Computed values

crystal	space group	system	lab value	method	remark	result
Zn3(AsO4)2·8H2O	C2/m	at 300 K	-	r²SCAN+rVV10	-	lattice thermal conductivity (k_L) 3.0 W/(m·K); isotope-pure lattice thermal conductivity (LTC) 3.0 W/(m·K); lattice contribution to the thermal conductivity with 100 nm grains 2.5 W/(m·K); phononic thermal diffusivity 1.1 mm²/s; isochoric heat capacity per unit volume 2.69 MJ/(m³ K)
rhombohedral Ir3CoW2	R-3m, rhombohedral	-	-	PBEsol+SOC	not the ground state	near-Fermi-level density of states (DOS, window half-width ≈ 0.2 eV) 1.274 states/eV per atom; maximum site-projected spin moment 0.758 Bohr magnetons; maximum on-site orbital magnetic moment (absolute value) 0.125 Bohr magnetons
B2 AlPd	Pm-3m, cubic	-	AlPd (phase not stated): formation enthalpy = -180 kJ/mol	r2SCAN	-	ΔH_f -0.9 eV/atom
orthorhombic Al2Cu5Si	Pbam, orthorhombic	-	-	r2SCAN	-	imaginary part of the interband dielectric function at 0.5 eV 58; imaginary part of the interband dielectric function at 0.75 eV 58; imaginary part of the interband dielectric function at 1 eV 45; imaginary part of the interband dielectric function at 1.25 eV 39; imaginary part of the interband dielectric function at 1.5 eV 30; imaginary part of the interband dielectric function at 2 eV 21
BaRuRhGe2	I-4m2	-	-	r2SCAN	-	average imaginary part of the interband relative permittivity (800–2500 nm) 15
ReOs3	P63/mmc	-	-	r2SCAN	-	density of states at the Fermi energy including spin-orbit interaction 0.57 per eV per atom
Ge	Fd-3m	Sn migration by the interstitial mechanism, diamond-cubic, charge +2	-	r2SCAN	-	barrier to long-range migration in three dimensions 1.29 eV
orthorhombic BeRb2F4	Pnma, orthorhombic	(100) face, outermost layer Rb, subsurface F, from the bulk band edges	-	HSE06	-	surface ionization energy 8.3 eV
tetragonal GaNbTa2	P4/mmm, tetragonal	-	-	r2SCAN	-	volume-normalized absorption cross section of a small nanosphere in water (400–700 nm) 11 μm²/μm³; volume-normalized absorption cross section of a small nanosphere in water (700–1350 nm) 3.5 μm²/μm³
hexagonal Ga4Zn2Sr3	P-6m2, hexagonal	-	-	r2SCAN	-	imaginary part of the interband dielectric function at 0.5 eV 45; imaginary part of the interband dielectric function at 0.75 eV 20; imaginary part of the interband dielectric function at 1 eV 21; imaginary part of the interband dielectric function at 1.25 eV 16; imaginary part of the interband dielectric function at 1.5 eV 16; imaginary part of the interband dielectric function at 2 eV 19
hexagonal Ag5Ba	P6/mmm, hexagonal	-	-	r2SCAN	-	DOS at the Fermi level 0.55 per eV per atom
RbCaPu2Cl8	P2/m	-	-	r²SCAN+rVV10	-	density of states at the Fermi energy including spin-orbit interaction 0.71 per eV per atom
orthorhombic K2BiMoO8P	Ibca, orthorhombic	-	-	r2SCAN	-	hole effective mass along [100] 0.86 m_e; m_h* (∥ b) 22 m_e
monoclinic PbInOsTh2	P21/m, monoclinic	189Os Mössbauer spectroscopy	-	r2SCAN	-	δ(Os) relative to the ¹⁸⁹Ir source -2.41 mm/s
tetragonal PtPdCaSi2	I-4m2, tetragonal	-	-	r2SCAN	-	average imaginary part of the interband relative permittivity (800–2500 nm) 35
Zr3H5	C2/m	(100) surface	-	r2SCAN	-	surface energy γ 1.6 J m-2
rhombohedral SnGeO3	R3m, rhombohedral	-	-	BEEF-vdW	-	ΔH_f -1.3 eV/atom
orthorhombic Au2SrSiSe4	I222, orthorhombic	(100) face, 16.4 Å film	-	r2SCAN	-	surface electron affinity χ 3.8 eV
YNi4Al	Cmmm	-	-	r2SCAN	-	imaginary part of the interband dielectric function at 0.5 eV 84; imaginary part of the interband dielectric function at 0.75 eV 58; imaginary part of the interband dielectric function at 1 eV 42; imaginary part of the interband dielectric function at 1.25 eV 31; imaginary part of the interband dielectric function at 1.5 eV 24; imaginary part of the interband dielectric function at 2 eV 18
Zn2Ni(BF4)2F6	P-3	temperature: 400, phases: crystal	-	r²SCAN+rVV10	-	mean atomic volume of the crystalline phase from first-principles MD at 400 K 11.63 Å^3/atom
NaAg(NO2)2	Fdd2	-	-	r2SCAN	-	stiffness matrix element C11 21.9 GPa; stiffness matrix element C12 22.0 GPa; stiffness matrix element C13 15.0 GPa; stiffness matrix element C22 52.7 GPa; stiffness matrix element C23 20.3 GPa; stiffness matrix element C33 92.8 GPa
orthorhombic CeTeCl	Pnma, orthorhombic	(101) face, outermost layer Cl, subsurface Ce, from the bulk band edges	-	r²SCAN+rVV10	-	surface ionization energy 5.1 eV
tetragonal AgPd2Sb	P4/mmm, tetragonal	-	-	PBEsol	-	volume 17 Å^3/atom
hexagonal Ta4CaO11	P6322, hexagonal	holes in the valence band	-	r²SCAN + SOC	-	highest power factor normalised by the relaxation time at 300 K 7.4 ×10¹⁰ W/(m K² s); highest power factor normalised by the relaxation time at 900 K 20 ×10¹⁰ W/(m K² s)